At the r2SCAN+rVV10 shifted to the HSE06 gap level, orthorhombic Rb2LiPbBr5 (No. 36) shows a RI at 589 nm (along a) of 1.93, a real part of the refractive index for E ∥ b at 589 nm of 1.94 and a refractive index at 589 nm for light polarized along c of 1.89. At the r2SCAN+rVV10 shifted to the HSE06 gap level, rhombohedral PuSbCl6 (No. 148) shows an ordinary-ray index of refraction at a wavelength of 589 nm of 2.00 and a refractive index at 589 nm for light polarized along c of 2.02. According to r2SCAN+U shifted to the HSE06 gap, monoclinic NH4NiGa2(PO4)3·2H2O (No. 15) has an index of refraction at 589 nm for light polarized perpendicular to the ab-plane of 1.59, a RI at 589 nm (along a) of 1.61 and a real part of the refractive index for E ∥ b at 589 nm of 1.63. At the r2SCAN+rVV10 shifted to the HSE06 gap level, NpSeI (Pmmn) shows a RI at 589 nm (along a) of 2.95, a real part of the refractive index for E ∥ b at 589 nm of 2.67 and a refractive index at 589 nm for light polarized along c of 2.35. At the r2SCAN+rVV10 shifted to the HSE06 gap level, Sr6PtAs2N (P21/c) shows a RI at 589 nm (almost normal to the bc plane) of 3.57, a real part of the refractive index for E ∥ b at 589 nm of 3.75 and a principal refractive index at 589 nm (axis inclined 6° to c) of 4.21. At the r2SCAN+U shifted to the HSE06 gap level, monoclinic Ba2GdMoO6 (No. 12) shows a RI at 589 nm (vibration direction 4° from b) of 2.30, a principal refractive index at 589 nm (axis inclined 24° to c) of 2.30 and a RI at 589 nm (vibration direction 20° from a) of 2.35. At the r2SCAN shifted to the HSE06 gap level, orthorhombic Ca3PdP2 (No. 62) shows a RI at 589 nm (along a) of 3.52, a real part of the refractive index for E ∥ b at 589 nm of 3.67 and a refractive index at 589 nm for light polarized along c of 3.73. According to r2SCAN shifted to the HSE06 gap, rhombohedral K2Ca(TeO3)2 (No. 166) has an ordinary-ray index of refraction at a wavelength of 589 nm of 1.89 and a refractive index at 589 nm for light polarized along c of 1.71.